Simulation summary

r2SCAN meta-GGA predicts that FeCo5Ge3 (space group P6_3/mcm) has a shear modulus of elasticity of 58 GPa and an elastic modulus of 157 GPa.